Simulation summary

formula	space group	case	theory	result	expt.
LaMgCu	P-62m	-	isotropic Eliashberg theory in PBEsol	superconducting transition temperature from isotropic Eliashberg theory 3.1 K	-
NaCl-type ScSe	-	-	isotropic Eliashberg theory in r2SCAN	superconducting transition temperature from isotropic Eliashberg theory 10.1 K	-
TaV₂C	Cmcm	-	isotropic Eliashberg theory in r2SCAN	superconducting transition temperature from isotropic Eliashberg theory 0.0 K	-
AlB2-type ThSi₂	-	spin-orbit: if heavy	Eliashberg theory (on r2SCAN's linear response, with PBEsol's spin-orbit correction)	superconducting transition temperature from isotropic Eliashberg theory 0.6 K; superconducting transition temperature from anisotropic Eliashberg theory in r2SCAN, including any correction for spin-orbit coupling 0.8 K; λep 0.44; ω_log (r2SCAN, with any SOC correction) 19.6 meV; Sommerfeld coefficient γ (r2SCAN, SOC-corrected where applicable) 4.13 mJ/(mol K²); clean-limit λL (r2SCAN, SOC-corrected where applicable) 44 nm	superconducting temperature 2.4 K (β)